DFT results

| crystal | space group | method | remark | result |
|---|---|---|---|---|
| CsCo4GaSe6 | F222 | DFT (r2SCAN) | - | cell volume V 1518 Å³; number of atoms in the cell 48; volume per atom 31.62 Å³ |
| Gd3ScO | Pm-3m | hybrid DFT (HSE06) | not the ground state | conventional cell volume 123.7 Å³; number of atoms in the cell 5 |
| Si3Ge5 | P-43m | DFT (r2SCAN) | - | unit-cell volume 173.4 Å³; number of formula units Z 1 |
| MnFeAs | P-62m | DFT (r2SCAN) | - | cell volume V (9 atoms) 127.4 Å³ |
| Cs2CaCl4 | I4/mmm | optB88-vdW | - | unit-cell volume (Z = 2) 487.5 Å³ |
| In5P2As3 | C2 | PET-OMat-S+D3(BJ) (machine-learned potential) | - | unit cell volume 546.4 Å³; number of atoms in the cell 20 |
| SrMn(AsO4)2 | C2/m | r²SCAN+U | - | volume of the unit cell 314.9 Å³; number of formula units Z 2; volume per atom 13.12 Å³ |
| body-centered cubic W | - | DFT (LDA) | - | unit cell volume (2 atoms) 30.70 Å³ |